Simulation summary

According to HLE17, C₄H₅BrClN₃ (space group P-1) (remark: doubtful) has a mean electron effective mass of 6.40 electron masses.